Calculated properties

With r2SCAN, we obtain for a chemically disordered alloy of V0.233Mn0.767B (space group Cmcm, No. 63) an average nearest-neighbor distance d(V–B) of 2.22 Å and an average nearest-neighbor distance d(Mn–B) of 2.20 Å.